Computed values

HSE06+D3 gives BiSbSe2Te in R-3m a unit cell volume (hexagonal axes, 30 atoms) of 893.2 Å³ and a volume per atom of 29.77 Å³.